crystal & space group & system & functional & remark & result \\
\hline
monoclinic Au$_4$CuMg & C2/m, monoclinic & - & DFT (r2SCAN) & - & states at the Fermi level per eV per atom of its element (Cu 3d) 0.12; states at the Fermi level per eV per atom of its element (Au 5d) 0.069 \\
amorphous TiO2 & - & Cd on Ti's site, mean over sites & DFT (r2SCAN) & the same calculation in HSE06 failed its lab check; a learned potential made the glass & transition level above valence band (0/-1) 1.60 eV; transition level above valence band (-1/-2) 0.60 eV; transition level above valence band (0/-2) 1.10 eV \\
monoclinic Al$_4$As$_3$P & Pm, monoclinic & neutral V$_{As}$ (site 3 of 3), 32-atom supercell & PBEsol+D3(BJ) & - & net spin moment of the cell 1 μB; largest spin moment on one atom 0.191 μB \\
tetragonal AlHf$_4$Ru$_5$ & P4/mmm, tetragonal & - & DFT (r2SCAN) & - & absorption of a small sphere in water (400 to 700 nm) 9.6 μm²/μm³; absorption of a small sphere in water (700 to 1350 nm) 4.3 μm²/μm³ \\